First-principles data

(100) Ba₂TaO₅ surface [Pnma], BaO₂ termination above O, Ta and Ba
functional: DFT-r2SCAN
O magnetic moment (topmost sites, within atomic spheres): 0.02 Bohr magnetons